- Pd7Y3Ge4 in #12: r²SCAN elastic constant (C11) 181 GPa, elastic constant (C12) 97.1 GPa, elastic constant (C13) 96.6 GPa, elastic constant (C22) 178 GPa, elastic constant (C23) 108 GPa, elastic constant (C33) 201 GPa
- C14H10Cl2N2 in #14: r²SCAN+rVV10 shifted to the HSE06 gap refractive index at 589 nm (at 23° from a) 1.58, refractive index at 589 nm (at 26° from c) 2.30, refractive index at 589 nm (along b) 2.43
- Lu2PbI2 in R-3m: optB88-vdW volume 34.6 Å³/atom
- diamond-cubic germanium in #227, substitutional Cd (Cd(Ge)), in the growth that favours it most: r²SCAN with HSE06 band edges (remark: further charges may be stable) formation energy with Fermi level at valence band top (charge 0) 1.73 eV, formation energy with Fermi level at valence band top (charge -1) 1.92 eV, formation energy with Fermi level at valence band top (charge -2) 2.32 eV